{"formula": "zirconium tantalum silicide ZrTaSi", "sg": "No. 139", "xc": "PBEsol", "electronic DOS in a window of about ±0.2 eV centered on the Fermi energy [states/eV per atom]": 0.498, "shear modulus (VRH average) [GPa]": 66.22, "E_VRH [GPa]": 175.3, "elastic stiffness coefficient c11 [GPa]": 212.9, "elastic stiffness coefficient c12 [GPa]": 190.8, "elastic stiffness coefficient c13 [GPa]": 85.47}
{"formula": "scandium hafnium nitride Sc₃HfN₄", "sg": "No. 65", "xc": "optB88-vdW", "electronic DOS in a window of about ±0.2 eV centered on the Fermi energy [states/eV per atom]": 0.147}
{"formula": "lanthanum iron indium boride LaFe₂In₂B", "sg": "No. 123", "xc": "HSE06", "electronic DOS in a window of about ±0.2 eV centered on the Fermi energy [states/eV per atom]": 0.121}
{"formula": "Zn-Pd-Ag compound Zn₃PdAg", "sg": "No. 15", "case": "P = 7.5 GPa", "xc": "rev-vdW-DF2", "electronic DOS in a window of about ±0.2 eV centered on the Fermi energy [states/eV per atom]": 0.274}
{"formula": "Zr-Fe-Rh compound Zr₂FeRh", "sg": "No. 65", "xc": "PBEsol", "electronic DOS in a window of about ±0.2 eV centered on the Fermi energy [states/eV per atom]": 0.703, "spin polarisation in the vicinity of the Fermi level [%]": 30.03, "max. atomic spin moment m_s [μB]": 0.996}
{"formula": "L12 PtPd₃", "case": "(001) in-plane biaxial strain of -3%", "xc": "MS-B86bl", "electronic DOS in a window of about ±0.2 eV centered on the Fermi energy [states/eV per atom]": 1.683, "strain energy [meV per atom]": 17.49, "average in-plane stress (tensile positive) [GPa]": -6.883}
{"formula": "Ni-Ag compound Ni₂Ag₃", "sg": "No. 166", "xc": "PBEsol", "electronic DOS in a window of about ±0.2 eV centered on the Fermi energy [states/eV per atom]": 0.809, "spin polarisation in the vicinity of the Fermi level [%]": -34.50}
{"formula": "zirconium titanium palladium silicide ZrTiPd₂Si₄", "sg": "No. 99", "xc": "HSE06", "electronic DOS in a window of about ±0.2 eV centered on the Fermi energy [states/eV per atom]": 0.387}
{"formula": "BaTiMnSb₂O", "sg": "No. 47", "xc": "PBEsol", "electronic DOS in a window of about ±0.2 eV centered on the Fermi energy [states/eV per atom]": 0.484, "spin polarisation in the vicinity of the Fermi level [%]": 10.12, "shear modulus (VRH average) [GPa]": 33.58, "E_VRH [GPa]": 86.54, "max. atomic spin moment m_s [μB]": 3.038, "isotropic Poisson ratio (VRH)": 0.289}
{"formula": "Sr-La-Pt-Zn compound SrLaPt₂Zn₂", "sg": "No. 164", "xc": "revTPSS", "remark": "doubtful", "electronic DOS in a window of about ±0.2 eV centered on the Fermi energy [states/eV per atom]": 0.562}
{"formula": "Mg-Ti compound MgTi", "sg": "No. 129", "case": "(101) surface plane, film 13.7 angstroms in thickness", "xc": "PBEsol", "electronic DOS in a window of about ±0.2 eV centered on the Fermi energy [states/eV per atom]": 0.815}
{"formula": "BaRu2Ge2", "sg": "Fddd", "case": "(010) surface, 13.1 Å film", "xc": "HSE06", "electronic DOS in a window of about ±0.2 eV centered on the Fermi energy [states/eV per atom]": 0.401}